Computed values

MnCoZn2 [I4/mmm] by r2SCAN meta-GGA → unit-cell volume (Z = 2) 102.2 Å³, volume per atom 12.77 Å³
RaBiO2I [Cmcm] by r²SCAN+rVV10 → unit-cell volume 524.2 Å³, number of formula units Z 4